Calculated properties

[DFT-LDA] LiPt [No. 187]: computed band gap = 0.0 eV